rhombohedral La<sub>2</sub>GaNiO<sub>6</sub> [R-3]
functional: r2SCAN meta-GGA
volume of the conventional unit cell (hexagonal axes, Z = 3): 346.4 Å³

cubic Ca<sub>6</sub>ZrO<sub>8</sub> [Fm-3m]
functional: r2SCAN meta-GGA
volume of the conventional unit cell (60 atoms): 868.8 Å³
volume per atom: 14.48 Å³